First-principles data

Calculations on cubic F6 Rb2 S1 in Fm-3m, No. 225 with r2SCAN+rVV10 yield a magnetic moment of 0.00 μB per formula unit.
With GGA-PBEsol, we obtain for Mn6Bi3Se2S in C2/m (remark: not the ground state) a magnetic moment of 21.09 μB per formula unit.
With DFT-LDA, we obtain for Ni2In-type Fe2Ge (remark: another spin order may be lower) a net magnetic moment of 3.20 μB per formula unit.
With r2SCAN meta-GGA, we obtain for orthorhombic polyethylene (polythene) a net magnetic moment of 0.00 μB per formula unit.
Calculations on K2NbBr4Cl2 in C2/m with r2SCAN+rVV10 yield a net magnetic moment of 0.00 μB/formula unit.
Calculations on CaTi63 in Fmm2 with r2SCAN meta-GGA yield a total magnetic moment per formula unit of 0.00 μB.
Calculations on hexagonal Mn3 S2 Se1 in P63mc, No. 186 with HSE06 hybrid DFT (remark: another spin order may be lower) yield a total magnetization per formula unit of 15.0 μ_B.
With revPBE, we obtain for cubic Co1 Ti1 in Pm-3m, No. 221 a net magnetic moment of 0.81 μB per formula unit.
With optB86b-vdW, we obtain for rhombohedral Cu1 Te2 Zn1 in R3m, No. 160 a magnetic moment of 0.00 μB per formula unit.
With GGA-PBE, we obtain for Ni4AlGe in Pmc21 a magnetic moment per formula unit of 0.00 μB.
Calculations on orthorhombic N8 Zr7 in Cmcm, No. 63 with r2SCAN meta-GGA yield a magnetic moment of 0.00 μB/formula unit.
Calculations on monoclinic Co2 H2 Mn3 O12 Si1 in Pm, No. 6 with r2SCAN+rVV10 yield a total magnetic moment per formula unit of 0.00 μB.